Calculated properties

Task: estimate the PET-OMAD-S (machine-learned potential) result for 6H-SiC (space group P63mc) (+1.6% uniaxial strain along [0001]).
Answer: energy relative to the unstrained cell 4.162 meV/atom and uniaxial stress, positive in tension 7.918 GPa